Computed values

FeRh2Cu [P4/mmm]
functional: r2SCAN meta-GGA
energy above hull (E_hull): 44 meV per atom
atomization energy per atom: 4.95 eV atom⁻¹
electronic density of states at the Fermi level N(E_F): 0.73 per eV per atom
bare linear specific-heat coefficient γ_b: 6.92 mJ/(mol K²)
crystal density: 10.35 g/cc

Ru₂Ni₃ [No. 71]
functional: PBEsol+DMFT
electronic specific heat coefficient: 20.320 mJ/(mol K²)